[PET-OMAD-S (machine-learned potential)] MgLaCuGa2 in I-4m2: E_form = -0.4 eV per atom
[r2SCAN] Cu3Ni4Si in I4/mmm, tetragonal: width of the hyperbolic region = 0.00 eV, mean imaginary part of the interband dielectric function from 800 to 2500 nm = 35
[r2SCAN] half-Heusler LiZnAs in F-43m, at 300 K: 100 × F_cubic/F_harmonic at classical thermal displacements = 24, % of heat-carrying phonon scattering from 4ph processes = 9, coherence contribution to lattice thermal conductivity in percent = 1
[PBEsol] AuSi in Pnma, on the lattice of AuAl: lowest optical phonon frequency at Γ (imaginary shown as negative) = 32.25 cm^-1